First-principles data

formula; symmetry; theory; lightness in the CIE L*a*b* color space; CIELAB a*; b* value; CIELAB chroma C*
GaCuTi; Imma; r2SCAN; 76; 1; 6; 6
Sc4C2SbS; P-6m2; r2SCAN; 71; -3; 0.00; 3